TlAlCl4 (I4/mcm) by DFT (PBEsol) -> unit cell volume (Z = 4) 610.5 Å³
CuAgP4 (P21/c) by r2SCAN meta-GGA -> unit cell volume (Z = 4) 416.4 Å³, volume per atom 17.35 Å³
PbFe2O4 (Ama2) by MACE-MPA-0 (machine-learned potential) (remark: not the ground state) -> unit cell volume (Z = 4) 468.3 Å³, volume per atom 16.73 Å³
MgGa$_{2}$SeS$_{2}$Te (P1) by DFT (PBEsol) -> cell volume V (7 atoms) 174.5 Å³
KBeAs (P$\bar{6}$m2) by DFT-LDA -> unit-cell volume 63.60 Å³, number of atoms in the cell 3
TaVO$_{5}$ (P2$_{1}$/m) by PBE+D3(BJ) -> conventional cell volume (Z = 2) 170.1 Å³
ScNb$_{3}$O$_{8}$ (P$\bar{4}$m2) by r2SCAN meta-GGA -> cell volume 150.6 Å³, number of formula units Z 1
Li$_{2}$FeNi$_{3}$O$_{8}$ (R$\bar{3}$m) by DFT (PBEsol) (remark: doubtful) -> unit cell volume (hexagonal axes, 42 atoms) 382.9 Å³
ordered AlP$_{0.2}$Sb$_{0.8}$ (R3m) by PET-OMAD-S+D3(BJ) (machine-learned potential) -> volume of the unit cell (hexagonal axes, 30 atoms) 791.2 Å³
Ba$_{6}$SbB$_{3}$S$_{12}$ (P2$_{1}$/c) by B3LYP (remark: it relaxed far from the starting structure) -> unit-cell volume 2453 Å³, number of formula units Z 4
InGa4N5 (R3m) by r2SCAN meta-GGA -> volume of the conventional unit cell (hexagonal axes) 365.4 Å³, number of formula units Z 3
La$_{2}$YC$_{3}$O$_{9}$F$_{3}$ (Amm2) by r2SCAN meta-GGA -> volume of the conventional unit cell 429.0 Å³, number of atoms in the cell 36, volume per atom 11.92 Å³
Rb$_{2}$PbCdF$_{6}$ (P4/mmm) by PET-MAD-S 1.6 (machine-learned potential) -> unit-cell volume 196.7 Å³, number of formula units Z 1
Fe$_{47}$CuGe$_{16}$ (I4/mmm) by r2SCAN meta-GGA -> volume of the conventional unit cell 1577 Å³, number of atoms in the cell 128
Ca$_{2}$OSe (P4/nmm) by r2SCAN+rVV10 -> unit cell volume (8 atoms) 163.0 Å³
rock-salt scandium(III) nitride (Fm$\bar{3}$m) by r2SCAN meta-GGA -> unit cell volume 91.04 Å³, number of formula units Z 4